Simulation summary

DFT-r2SCAN run on intermetallic Hf2Pd3Ag (P4mm, no. 99), uniaxial [001] strain of +1% finished: min. optical phonon freq. at Γ (imag. as negative) = 76.89 cm-1